DFT results

antifluorite sodium sulphide was studied in LAK, where its polycrystalline shear modulus G equals 22.2 GPa, its effective isotropic Young modulus Y equals 54.4 GPa, its polycrystalline Poisson's ratio ν equals 0.226, its elastic constant C11 equals 61.9 GPa, its elastic constant C12 equals 18.6 GPa and its elastic constant C13 equals 18.6 GPa. Experimentally, it has a C11 of 81.4 GPa (antifluorite) and a C12 of 33.4 GPa (antifluorite).